Crystal & Symmetry & Theory & Theoretical band gap [eV] \\
\hline
KGaBiH & P3m1 & HSE06 hybrid DFT & 0.45 \\